{"formula": "3R-copper indium oxide", "case": "V_In defect", "xc": "r2SCAN with HSE06 band edges", "remark": "further charges may be stable", "(-3/-2) thermodynamic transition level above the valence band edge [eV]": 1.30, "(-3/-2) thermodynamic transition level below the conduction band edge [eV]": 0.39}
{"formula": "Mg3O4Zn", "sg": "No. 8", "case": "Al_Mg defect, site 2a at 0.25 0 0.92", "xc": "DD-RSH-CAM", "remark": "further charges may be stable", "(0/+1) thermodynamic transition level above the valence band edge [eV]": 6.29, "donor ionization energy (0/+1) [eV]": 0.11}
{"formula": "LaBiO4", "sg": "C2/c", "case": "Fe on Bi's site", "xc": "HSE06", "remark": "further charges may be stable", "(0/+2) thermodynamic transition level above the valence band edge [eV]": 1.30, "(0/+2) thermodynamic transition level below the conduction band edge [eV]": 1.16, "(-3/0) thermodynamic transition level above the valence band edge [eV]": 2.28, "(-3/0) thermodynamic transition level below the conduction band edge [eV]": 0.17}
{"formula": "tetragonal rutile tin dioxide", "case": "Nb_Sn–V_O center", "xc": "HSE06", "(+1/+3) thermodynamic transition level above the valence band edge [eV]": 2.27, "(+1/+3) thermodynamic transition level below the conduction band edge [eV]": 0.57}